First-principles data

Calculations on ordered Mg0.5Zn0.5Se (space group R3m, no. 160) with DFT (PBE) yield a lowest Γ-point phonon frequency excluding acoustic modes (imaginary reported as negative) of 53.31 cm⁻¹.